First-principles data

Crystal & Space group & Method & Result \\
\hline
SrPd2GaSn & P4/nmm & r²SCAN & resistivity–mean free path product along the worst axis 21.0 ×10⁻¹⁶ Ω m² \\
Cu3GeBr2F6 & C2/m & r²SCAN+U & resistivity–mean free path product along the worst axis 232 ×10⁻¹⁶ Ω m²; transport spin polarisation -100 % \\
tetragonal Co1 Fe1 Ti6 & I4/mmm, no. 139 & r²SCAN & resistivity–mean free path product along the worst axis 17.5 ×10⁻¹⁶ Ω m²; transport spin polarisation -12 % \\
rhombohedral N2 Nb3 & R$\bar{3}$c, no. 167 & r²SCAN & resistivity–mean free path product along the worst axis 13.9 ×10⁻¹⁶ Ω m² \\